r2SCAN meta-GGA run on orthorhombic GaSi3C3N (Amm2) finished: net magnetic moment = 0.00 μB per formula unit
r2SCAN+rVV10 run on orthorhombic Li2ZnSiS4 (Pmn21) finished: net magnetic moment = 0.00 μB per formula unit
SOGGA run on hexagonal Na6FeS4 (P63mc) (remark: other calculations of this phase find no net moment) finished: net magnetic moment = 4.00 μB per formula unit
r2SCAN meta-GGA run on Ag2SiS3 (Cmc21) finished: net magnetic moment = 0.00 μB per formula unit
DFT-LDA run on monoclinic MnPt2Cu6 (C2/m) (remark: not the ground state) finished: net magnetic moment = 3.76 μB per formula unit
r2SCAN meta-GGA run on HfTa2ReOsB2 (Amm2) finished: net magnetic moment = 0.00 μB per formula unit
r2SCAN+rVV10 run on Er5Al (C2/m) (remark: 4f moments left out) finished: net magnetic moment = 0.00 μB per formula unit
r2SCAN meta-GGA run on La3YSb2 (P-4m2) (remark: the magnetic order is undecided) finished: net magnetic moment = 0.25 μB per formula unit
r2SCAN meta-GGA run on cubic Tc2FeGe (Fm-3m) finished: net magnetic moment = 0.00 μB per formula unit
r2SCAN+rVV10 run on Ti(SO4)(SeO3) (P-3) finished: net magnetic moment = 0.00 μB per formula unit
r2SCAN meta-GGA run on orthorhombic ZnThN2 (Pna21) finished: net magnetic moment = 0.00 μB per formula unit
r2SCAN+rVV10 run on trigonal PbMgSb2I4 (P3m1) finished: net magnetic moment = 0.00 μB per formula unit
r2SCAN meta-GGA run on cubic PtAlGe (F-43m) finished: net magnetic moment = 0.00 μB per formula unit
r2SCAN meta-GGA run on cubic Ti8BN7 (Fm-3m) finished: net magnetic moment = 0.00 μB per formula unit
HSE03 run on tetragonal La2Rh4FeP3 (P-4m2) (remark: another spin order may be lower) finished: net magnetic moment = 3.29 μB per formula unit
DFT (PBEsol) run on WTiNbVO8 (Pm) (remark: another spin order may be lower) finished: net magnetic moment = 2.04 μB per formula unit
r2SCAN+rVV10 run on rock-salt CsBr finished: net magnetic moment = 0.00 μB per formula unit
RPBE run on orthorhombic FeSb (Cmcm) finished: net magnetic moment = 0.00 μB per formula unit
r2SCAN+rVV10 run on cubic RbTlCl2 (Fm-3m) finished: net magnetic moment = 0.00 μB per formula unit
HSE06 hybrid DFT run on orthorhombic Mn3Al2Ge (Cmmm) (remark: other calculations of this phase find no net moment) finished: net magnetic moment = 9.57 μB per formula unit
DFT (PBEsol) run on monoclinic Co2PdMn (P21/m) (remark: another spin order may be lower) finished: net magnetic moment = 2.29 μB per formula unit
r2SCAN+rVV10 run on hexagonal Sr2PdCu (P63/mmc) finished: net magnetic moment = 0.00 μB per formula unit
r2SCAN meta-GGA run on ThGeMoO7 (R3m) finished: net magnetic moment = 0.00 μB per formula unit
DFT (PBEsol) run on trigonal BaTlGeH (P3m1) finished: net magnetic moment = 0.00 μB per formula unit